Calculated properties

Crystal, Space group, Theory, Conduction-band spin splitting [meV]
MoSe2Te2W, P3m1, r2SCAN + spin-orbit coupling, 18